DFT results

Crystal, Symmetry, Functional, Result
HfTiNb2Si4, Pmmm, rev-vdW-DF2, unit cell volume (8 atoms) 128.6 Å³
Al1 Bi1 O3, "Pcca, #54", r2SCAN+D4, unit cell volume 263.8 Å³; number of formula units Z 4